1. V8Pd2O15 (C2/c): r2SCAN unit cell volume 1025 Å³, number of formula units Z 4
2. BiSe2 (C2/m): r²SCAN+D3(BJ) unit cell volume (Z = 8) 667.7 Å³
3. C4H7I2NTe2 (Cc): SevenNet-l3i5 (machine-learned potential) unit cell volume (Z = 4) 1264 Å³
4. Ti9GeO20 (I-4): r²SCAN+U unit cell volume 682.2 Å³, number of atoms in the cell 60, volume per atom 11.37 Å³
5. IrCuO4 (I4_1md): r2SCAN unit cell volume (Z = 4) 243.8 Å³, volume per atom 10.16 Å³
6. CuMgP (P-62m): r2SCAN unit cell volume 131.2 Å³, number of atoms in the cell 9, volume per atom 14.58 Å³
7. Hf5NbC6 (P-3m1): r2SCAN unit cell volume 147.1 Å³, number of atoms in the cell 12, volume per atom 12.26 Å³
8. SnZnAs2P12 (Pnma): r2SCAN unit cell volume 1391 Å³, number of formula units Z 4